First-principles data

Q: What does HSE give for BiTiO₃Cl in Pnma, No. 62?
A: The unit cell volume (Z = 4) is 421.2 Å³.

Task: estimate the r2SCAN+D3 result for chalcopyrite CuFeS₂ (remark: D3 may have made this false).
Answer: unit cell volume 282.7 Å³, number of formula units Z 4 and volume per atom 17.67 Å³

Q: What does r2SCAN+rVV10 give for HgPt₂I₆ in C2/c, No. 15?
A: The unit cell volume is 1328 Å³, the number of atoms in the cell is 36 and the volume per atom is 36.89 Å³.

Q: What does r²SCAN give for La₂MnTaN₅ in Cmc2₁, No. 36?
A: The unit cell volume (36 atoms) is 495.0 Å³.

Task: estimate the PBE0 result for Cu₂Al₂SeSTe₂ in C2, No. 5.
Answer: unit cell volume 378.4 Å³, number of formula units Z 2 and volume per atom 23.65 Å³

Task: estimate the r²SCAN result for AuInPd2 in P4/mmm.
Answer: unit cell volume (4 atoms) 67.04 Å³ and volume per atom 16.76 Å³

Task: estimate the r²SCAN result for Ni3Ga in Pm-3m.
Answer: unit cell volume (Z = 1) 44.33 Å³

Task: estimate the r²SCAN result for YV₂Ge₂ in I4/mmm, No. 139.
Answer: unit cell volume (10 atoms) 175.8 Å³

Q: What does GGA-PBEsol give for AuCs in Pm-3m?
A: The unit cell volume (2 atoms) is 72.58 Å³ and the volume per atom is 36.29 Å³.

Task: estimate the r²SCAN result for NbRhSb in Pnma.
Answer: unit cell volume 213.5 Å³ and number of atoms in the cell 12

Task: estimate the HSE result for inverse spinel Cd₂SnO₄ in Imma, No. 74.
Answer: unit cell volume 391.4 Å³ and number of formula units Z 4

Task: estimate the PET-OMat-S (machine-learned potential) result for MnFe₂CoB₂ in Cm, No. 8.
Answer: unit cell volume 107.4 Å³, number of formula units Z 2 and volume per atom 8.951 Å³

Task: estimate the r²SCAN result for Li₂Sc₂Hf₂N₅ in P3̄m1, No. 164.
Answer: unit cell volume (11 atoms) 139.6 Å³

Task: estimate the PET-OMAD-S (machine-learned potential) result for C15 TaV₂.
Answer: unit cell volume 350.1 Å³, number of atoms in the cell 24 and volume per atom 14.59 Å³

Task: estimate the r²SCAN result for Ru₆Cd₅P in Immm, No. 71.
Answer: unit cell volume 384.9 Å³ and number of atoms in the cell 24

Q: What does r2SCAN+U give for GdNiO₂ in C2/m, No. 12?
A: The unit cell volume (Z = 2) is 128.5 Å³ and the volume per atom is 16.06 Å³.

Task: estimate the r²SCAN result for GeNb₂O₇ in C2, No. 5.
Answer: unit cell volume 252.2 Å³, number of atoms in the cell 20 and volume per atom 12.61 Å³

Q: What does GGA-PBE give for Ta₂MoN₃ in P6̄2m, No. 189?
A: The unit cell volume (6 atoms) is 68.10 Å³.

Q: What does r²SCAN give for TmAl2 in Fd-3m?
A: The unit cell volume (24 atoms) is 466.3 Å³ and the volume per atom is 19.43 Å³.

Task: estimate the r2SCAN+rVV10 result for RbCuO in Cmcm, No. 63.
Answer: unit cell volume 274.4 Å³ and number of formula units Z 4

Task: estimate the HSE result for La₆Mn₂InGaS₁₄ in P3, No. 143 (remark: not the ground state).
Answer: unit cell volume (24 atoms) 564.8 Å³

Q: What does r²SCAN give for NiPtSi in F4̄3m, No. 216?
A: The unit cell volume (Z = 4) is 166.1 Å³.

Task: estimate the DFT-LDA result for LiPt₂Sn in Fm3̄m, No. 225.
Answer: unit cell volume (Z = 4) 243.9 Å³

Q: What does GGA-PBEsol give for NiSiP in F4̄3m, No. 216?
A: The unit cell volume is 162.0 Å³ and the number of atoms in the cell is 12.